## Co-Ir compound CoIr2 (Immm)
r²SCAN results
energy of the cheapest swap of two unlike atoms: 0.06 eV

## Ti4Co7Si4 (titanium cobalt silicide) (P-43m), elements: metals
r²SCAN results
energy of the cheapest swap of two unlike atoms: 2.73 eV

## Co5Ni4 (I4/mmm)
r²SCAN results
energy of the cheapest swap of two unlike atoms: 0.05 eV

## Hf-Cr compound HfCr2 (Fd-3m)
r²SCAN results
energy of the cheapest swap of two unlike atoms: 1.80 eV

## B2 iron monosilicide, elements: metals
GGA-PBEsol results
energy of the cheapest swap of two unlike atoms: 3.70 eV

## MgGa2SnN4 (magnesium gallium tin nitride) (I-42m), elements: metals
r2SCANh results
energy of the cheapest swap of two unlike atoms: 0.18 eV

## Sm2RhGe3 (Fmmm)
r²SCAN results
energy of the cheapest swap of two unlike atoms: 0.94 eV

## LuCu4Al8 (I4/mmm)
r²SCAN results
energy of the cheapest swap of two unlike atoms: 0.48 eV

## L21 Co2FeGe
r²SCAN results
energy of the cheapest swap of two unlike atoms: 0.90 eV

## Mg5TeSe3S (P1)
r²SCAN results
remark: another defect is cheaper
energy of the cheapest swap of two unlike atoms: 6.93 eV

## Li2In (P-3m1)
r²SCAN results
energy of the cheapest swap of two unlike atoms: 0.32 eV